First-principles data

CeCo₂As₂ [I4/mmm]; r²SCAN; Ce magnetic moment -0.83 μB; Co magnetic moment 1.19 μB; As magnetic moment 0.03 μB
Fe₃CrV₂(PO₄)₆ [P1]; r2SCAN+U; Cr magnetic moment -2.36 μB
Ni₉CuSn₂ [P4/mmm]; r²SCAN; Cu magnetic moment 0.04 μB
CaNi₄Ag [F-43m]; r²SCAN; Ca magnetic moment -0.04 μB; Ni magnetic moment 0.53 μB